DFT results

compound & symmetry & method & result \\
\hline
La₂Nd₂O₄Se₃ & Amm2, no. 38 & r2SCAN & cell volume (22 atoms) 453.2 Å³ \\
W5MoN6 & P3m1 & AM05 & unit-cell volume 137.7 Å³; number of formula units Z 1; volume per atom 11.48 Å³ \\
Ga₂S₂Te & I4₁md, no. 109 & HSE06 & unit cell volume 522.7 Å³; number of formula units Z 4 \\
zinc-blende Si₀.₅Ge₀.₅ & - & r2SCAN & volume of the conventional unit cell 170.4 Å³; number of atoms in the cell 8; volume per atom 21.30 Å³ \\
Ge₃S₄Te₂ & C2/m, no. 12 & optB88-vdW & conventional cell volume 461.9 Å³; number of atoms in the cell 18 \\
Ca₃AlTi₂Si₃O₁₄F & P-1, no. 2 & r2SCAN & cell volume V (48 atoms) 540.5 Å³ \\
YSc₂InN₄ & Pmmm, no. 47 & PBEsol & conventional cell volume 98.70 Å³; number of atoms in the cell 8 \\
MgLi₂SnSSe₃ & Cm, no. 8 & HSE06 & unit-cell volume 394.3 Å³; number of formula units Z 2; volume per atom 24.65 Å³ \\
Na3AcS3 & R-3 & r2SCAN+rVV10 & unit cell volume (hexagonal axes) 1126 Å³; number of formula units Z 6 \\
KCdCo₂Cl₈ & P-1, no. 2 & r2SCAN+U+rVV10 & unit cell volume 299.5 Å³; number of atoms in the cell 12 \\
TlPrTe₂ & R-3m, no. 166 & r2SCAN+rVV10 & conventional cell volume (hexagonal axes) 438.4 Å³; number of atoms in the cell 12 \\
Ti2Ag2Cu2AlGa & P-4m2 & PBEsol & volume of the conventional unit cell (8 atoms) 117.4 Å³ \\
C₁₅H₁₅MnN₄O₅ & P-1, no. 2 & r2SCAN+rVV10 & unit cell volume (80 atoms) 775.2 Å³; volume per atom 9.690 Å³ \\
Cs₂LiVO₄ & Pmn2₁, no. 31 & r2SCAN & volume of the unit cell 294.9 Å³; number of formula units Z 2; volume per atom 18.43 Å³ \\
NaNbN2 & Fd-3m & r2SCAN+rVV10 & unit cell volume 729.0 Å³; number of atoms in the cell 64 \\
C₁₀H₉N₃ & P-1, no. 2 & HSE06+D3 & unit-cell volume 440.6 Å³; number of atoms in the cell 44 \\
A15 V₃Ge & Pm-3n, no. 223 & r2SCAN+rVV10 & unit cell volume (Z = 2) 105.4 Å³ \\
ZrPtCo₅Ge₆ & Cmm2, no. 35 & PBE & unit cell volume 365.7 Å³; number of atoms in the cell 26; volume per atom 14.06 Å³ \\
Fe₃Sn₂Sb & P6/mmm, no. 191 & r2SCAN & cell volume V (Z = 1) 111.5 Å³ \\
CuInSiTe₄ & I-4, no. 82 & r2SCAN+rVV10 & unit cell volume (Z = 2) 432.2 Å³; volume per atom 30.87 Å³ \\
Na₂TlInF₆ & R3, no. 146 & r2SCAN & conventional cell volume (hexagonal axes, 30 atoms) 476.9 Å³ \\
ZnNbF₆ & P-1, no. 2 & r2SCAN & unit cell volume 109.5 Å³; number of formula units Z 1 \\
CaFeF₄ & I4/mcm, no. 140 & r2SCAN+U & unit cell volume 304.3 Å³; number of formula units Z 4; volume per atom 12.68 Å³ \\
BiSbSe₃ & R3m, no. 160 & LDA & unit cell volume (hexagonal axes) 406.3 Å³; number of formula units Z 3; volume per atom 27.08 Å³ \\
Ni₃Sb & Pm-3m, no. 221 & LDA & unit cell volume 48.88 Å³; number of formula units Z 1 \\
ordered SnSe₀.₅Te₀.₅ & R-3m, no. 166 & LDA & volume of the unit cell (hexagonal axes) 671.2 Å³; number of atoms in the cell 24 \\
orthorhombic calcium zirconium trioxide & - & r2SCAN0 & cell volume V (20 atoms) 254.6 Å³ \\
Mg₂CdZnS₄ & I-42m, no. 121 & r2SCANh & unit cell volume 358.9 Å³; number of atoms in the cell 16; volume per atom 22.43 Å³ \\
Mg₂NiGa₃ & R-3m, no. 166 & PBEsol & unit cell volume (hexagonal axes) 286.0 Å³; number of atoms in the cell 18 \\
Cr₃TeBr₄Cl₃ & P3m1, no. 156 & r2SCAN+rVV10 & unit-cell volume 279.8 Å³; number of formula units Z 1 \\
titanium(III) oxide chloride (TiOCl) & Pmmn, no. 59 & HSEsol & cell volume V (Z = 2) 107.0 Å³ \\
LiIrSi & Fdd2, no. 43 & r2SCAN & unit-cell volume 287.5 Å³; number of atoms in the cell 24 \\